Q: What does PBE give for HfAs (Fm-3m)?
A: The conventional cell volume is 159.4 Å³ and the number of formula units Z is 4.

Q: What does PBE give for Li2CuClBr2 (P3m1)?
A: The unit cell volume is 119.9 Å³ and the number of atoms in the cell is 6.

Q: What does PET-OMat-S (machine-learned potential) give for TiVSi4 (Amm2)?
A: The unit cell volume is 164.8 Å³, the number of atoms in the cell is 12 and the volume per atom is 13.73 Å³.

Task: estimate the PBEsol result for Ni2AuSn (Fm-3m).
Answer: unit cell volume (16 atoms) 228.4 Å³

Task: estimate the rev-vdW-DF2 result for B6C (R-3m).
Answer: cell volume V (hexagonal axes, 42 atoms) 324.5 Å³

Q: What does rev-vdW-DF2 give for TiMo3SSe7 (Pm)?
A: The volume of the conventional unit cell (Z = 1) is 244.9 Å³.

Q: What does PBE+D3(BJ) give for TaSbCl (P3m1)?
A: The unit cell volume (Z = 1) is 64.39 Å³ and the volume per atom is 21.46 Å³.

Q: What does PBEsol give for Zr5Te4 (I4/m)?
A: The cell volume is 438.1 Å³ and the number of atoms in the cell is 18.

Q: What does EAM (force field) give for CoAgAl (P3m1)?
A: The unit-cell volume is 44.80 Å³ and the number of atoms in the cell is 3.

Q: What does GAM give for RbTl2TaSe4 (I-42m)?
A: The cell volume is 585.1 Å³ and the number of formula units Z is 2.

Task: estimate the PBEsol result for Cs2POF5 (I4mm) (remark: doubtful: two programs disagree under PBEsol).
Answer: cell volume V (Z = 2) 347.7 Å³

Task: estimate the PBEsol result for lithium scandium tetrafluoride (R-3m).
Answer: volume of the unit cell (hexagonal axes, 18 atoms) 197.8 Å³

Task: estimate the r²SCAN result for NaCaBiF6 (P3).
Answer: volume of the conventional unit cell (Z = 1) 115.2 Å³ and volume per atom 12.80 Å³

Q: What does PET-OMAD-S (machine-learned potential) give for GaAlAs2 (R-3m)?
A: The unit cell volume (hexagonal axes) is 221.1 Å³ and the number of formula units Z is 3.

Task: estimate the MEAM (force field) result for Pt2Mo-type VNi2 (remark: doubtful: it relaxed to a cell whose proportions differ from the given one's by over 8%).
Answer: volume of the unit cell 72.85 Å³ and number of atoms in the cell 6

Task: estimate the PBEsol result for RbLiTa2O6 (R32).
Answer: unit-cell volume (hexagonal axes) 372.3 Å³, number of formula units Z 3 and volume per atom 12.41 Å³

Task: estimate the AM05+U result for GdIr2Ga2 (I4/mmm).
Answer: volume of the unit cell (10 atoms) 175.6 Å³

Task: estimate the AM05 result for Ba2SeH2 (I4/mmm).
Answer: unit cell volume (10 atoms) 235.9 Å³ and volume per atom 23.59 Å³

Q: What does r²SCAN give for NbRh2Hg (I4/mmm)?
A: The volume of the unit cell (Z = 2) is 127.5 Å³ and the volume per atom is 15.93 Å³.

Task: estimate the SevenNet-l3i5 (machine-learned potential) result for yttrium fluoroselenide (P4/nmm).
Answer: cell volume (Z = 2) 108.4 Å³ and volume per atom 18.07 Å³

Q: What does r²SCAN give for CaIn2Zn2 (Fmmm)?
A: The unit cell volume (Z = 4) is 447.0 Å³.

Q: What does r2SCAN+rVV10 give for MnNbV2O6 (R3)?
A: The unit cell volume (hexagonal axes) is 324.0 Å³ and the number of formula units Z is 3.

Q: What does r²SCAN give for trivanadium tetrasulfide (C2/m)?
A: The conventional cell volume (Z = 2) is 232.5 Å³.

Q: What does r²SCAN give for TiW4C5 (P63/mmc)?
A: The volume of the conventional unit cell is 205.4 Å³, the number of formula units Z is 2 and the volume per atom is 10.27 Å³.